hexagonal InGaO3 (11-20) on orthorhombic CaZrO3 (010) was studied in r2SCAN+rVV10 with HSE06 band edges, where its valence offset (film less substrate) equals 0.523 eV and its conduction offset (film less substrate) equals -1.81 eV.
Within rev-vdW-DF2, Bi3 In1 Te6 in R3m, No. 160 is found to have a density of 7.39 g/cm³ and an energy above competing phases of 7 meV/atom.
Li3 Pu1 Sc2 Te6 in C2/m, No. 12 was studied in r2SCAN+rVV10, where its field gradient Vzz (Sc) equals -0.35 ×10²¹ V/m², its field gradient's asymmetry (Sc) equals 0.16, its quadrupole coupling size (Sc) equals 1.86 MHz and its highest NQR line (Sc) equals 0.397 MHz.
Cd1 Pb3 Te4 in R-3m, No. 166 was studied in DFT (r2SCAN), where its mean electron effective mass equals 0.15 m_e.
Within r2SCAN with HSE06 band edges, a Co dopant on a Zn site (Co(Zn)) in Mo1 O7 Te1 Zn2 in P21, No. 4 (2a site at (0.02, 0, 0.26)) is found to have a transition level below conduction band (+2/+1) of 4.18 eV, a transition level above valence band (+1/0) of 1.70 eV, a transition level below conduction band (+1/0) of 3.10 eV, a transition level above valence band (0/-1) of 4.16 eV and a transition level below conduction band (0/-1) of 0.64 eV.
Ba1 Ga2 O3 S1 in Imm2, No. 44 was studied in r2SCAN shifted to the HSE06 gap, where its onset of direct absorption at 1 per μm equals 4.48 eV, its calculated onset above band gap equals 0.10 eV, its onset of direct absorption at 10 per μm equals 5.26 eV, its direct absorption at 589 nm equals 0.00 per μm and its efficiency of an ideal solar cell 0.5 μm thick by direct absorption equals 0.0 %.
Within r2SCAN+U, Ca3 Ni2 O6 in I4/mmm, No. 139 is found to have a net magnetic moment of 0.00 μB/atom.
Within r2SCAN+rVV10, Rb3CaCe2S6 in C2/m is found to have a states at the Fermi level of 0.90 per eV per atom.
The (010) surface of Sc4Se3S in Cmmm was studied in DFT-PBEsol, where its surface energy equals 0.56 J/m2.
Within r2SCAN+rVV10 shifted to the HSE06 gap, C10H8N2O4 in C2/c is found to have a refractive index at 589 nm (at 29° from c) of 1.62, a refractive index at 589 nm (at 47° from a) of 1.93 and a refractive index at 589 nm (along b) of 2.07.
Cu3 O12 Pt4 Y1 in Im-3, No. 204 was studied in r2SCAN+U, where its mean Bader charge (Y) equals 2.29 e, its mean Bader charge (Cu) equals 1.16 e, its mean Bader charge (Pt) equals 1.57 e and its mean Bader charge (O) equals -1.00 e.
Ca6PtAu in Amm2 was studied in DFT (r2SCAN), where its unscreened plasma energy of free electrons equals 3.10 eV, its least unscreened plasma energy over polarisations equals 2.86 eV, its lowest plasmon equals 9.41 eV, its plasmonic quality −ε1/ε2 at 633 nm equals 1.1, its sunlight absorbed by an opaque piece equals 33 % and its daylight through a 10 nm film equals 52 %.
Within PBEsol+DMFT at 600 K with no U on the anions, paramagnetic, at long wavelengths, C2 Ca1 Mn1 O6 in R-3, No. 148 is found to have a long-wave refractive index by DMFT of 1.76. Measurements on C2 Ca1 Mn1 O6 (R-3) find a refractive index of 1.535 (kutnohorite, at 589 nm, along c).
ordered Ba0.5Ca0.5Si in Pmc21, No. 26 was studied in DFT (r2SCAN) (remark: metallic, and in good metals electrons carry most of the heat), where its bulk over shear modulus equals 1.51, its longitudinal sound speed equals 4.66 km/s, its transverse sound speed equals 2.76 km/s, its mean sound speed equals 3.06 km/s, its Debye temperature equals 300 K and its minimum lattice thermal conductivity equals 0.61 W/(m K).
Within DFT (r2SCAN), La3Ga5SiO14 in P3 is found to have a formation energy of -2.81 eV/atom.
cubic Laves phase ScCo2 (keeping the UCo2 lattice) was studied in hybrid DFT (HSE06), where its density of states within about 0.2 eV of the Fermi level equals 0.317 states/eV per atom, its spin polarisation near the Fermi level equals -28.88 % and its largest spin moment on one atom equals 1.547 μB.
Within r2SCAN+D3(BJ), Y2ScCu3O6 in C2/m is found to have a mean electronic relative permittivity of 4.918 and a long-wavelength refractive index (mean over directions) of 2.218.
An Ag dopant on a Ti site (Ag(Ti)) in non-crystalline Ti33.33O66.67 (at.%) (avg. over sites) was studied in hybrid DFT (HSE06) (remark: this method failed its lab check; a learned potential made the glass), where its transition level above valence band (0/-2) equals 1.82 eV, its transition level below conduction band (0/-2) equals 2.42 eV, its transition level above valence band (-1/-3) equals 1.94 eV and its transition level below conduction band (-1/-3) equals 2.30 eV.
Within hybrid DFT (HSE06), Al on Si's site next to a vacancy of O in α-quartz SiO2 in P3221 is found to have a transition level above valence band (+1/-1) of 3.89 eV and a transition level below conduction band (+1/-1) of 3.90 eV.
Within BEEF-vdW, Eu1 Ge1 Li2 S4 in I-42m, No. 121 is found to have a formation energy of -1.28 eV/atom.
Mo1 Nb14 V1 in P4/mmm, No. 123 was studied in DFT (r2SCAN), where its cohesive energy equals 6.28 eV/atom and its density equals 8.51 g/cm³.
B2 Cl8 K1 Tl1 in R-3, No. 148 was studied in r2SCAN+rVV10, where its mean Bader basin volume (K) equals 22.2 Å³, its mean Bader basin volume (Tl) equals 29.8 Å³, its mean Bader basin volume (B) equals 2.5 Å³ and its mean Bader basin volume (Cl) equals 30.3 Å³.
Within DFT (r2SCAN), Au1 Hf1 Ir1 Sc1 in P4mm, No. 99 is found to have an interband ε2 (0.5 eV) of 69, an interband ε2 (0.75 eV) of 50, an interband ε2 (1 eV) of 45, an interband ε2 (1.25 eV) of 24, an interband ε2 (1.5 eV) of 17 and an interband ε2 (2 eV) of 9.3.
layered perovskite La2Ti2O7 in P21, No. 4 was studied in DFT (r2SCAN) (remark: signs depend on the cell's orientation), where its electrons' part of the Pockels coefficient (r22) equals -1.44 pm/V, its electrons' part of the Pockels coefficient (r61) equals -0.64 pm/V, its electrons' part of the Pockels coefficient (r12) equals -0.63 pm/V, its electrons' part of the Pockels coefficient (r32) equals 0.19 pm/V, its electrons' part of the Pockels coefficient (r52) equals -0.01 pm/V and its electrons' part of the Pockels coefficient (r63) equals -0.01 pm/V.
amorphous B1O0.33N0.78 on 4H-SiC was studied in r2SCAN with hybrid band edges (remark: a learned potential made the glass), where its hole barrier equals 0.469 eV.
Within HSE06 with r2SCAN's spin-orbit shift, a ZrSe2/HfNBr heterobilayer is found to have a calculated lower sheet's gap of 2.97 eV and a calculated upper sheet's gap of 1.08 eV.
Co5 Cr2 Mo1 in Cmmm, No. 65 was studied in DFT-PBEsol, where its volume equals 10.9 Å³/atom.
Within r2SCAN+rVV10, NaTlCl2 in R-3m is found to have a volume of 26.4 Å³/atom.
F on O's site next to Si on La's site in hexagonal La2O3 in P-3m1 was studied in hybrid DFT (HSE06), where its binding energy (positive if they attract) (Fermi level at the host's own trapped hole's level) equals 0.23 eV and its binding energy (positive if they attract) (Fermi level at mid-gap) equals 0.23 eV.
amorphous Al66Ta25Ti9 oxide was studied in r2SCAN with HSE06's shift (remark: a learned potential made the glass), where its calculated Tauc gap equals 4.391 eV and its refractive index at 633 nm equals 1.883.
Within DFT (r2SCAN), Al1 Rh1 Sc1 in Imma, No. 74 is found to have a field gradient Vzz (Sc) of -0.53 ×10²¹ V/m², a field gradient's asymmetry (Sc) of 0.98, a quadrupole coupling size (Sc) of 2.80 MHz, a highest NQR line (Sc) of 0.538 MHz, a field gradient Vzz (Rh) of -10.1 ×10²¹ V/m² and a field gradient's asymmetry (Rh) of 0.73.
La2 Mg1 Mn1 Se5 in Cmc21, No. 36 was studied in DFT (r2SCAN), where its gap slope with pressure equals -32.0 meV/GPa, its calculated gap slope with log volume equals 1.99 eV, its calculated least direct gap slope with log volume equals 1.71 eV, its log moment slope with log volume equals 0.13 and its hydrostatic bulk modulus equals 62.4 GPa.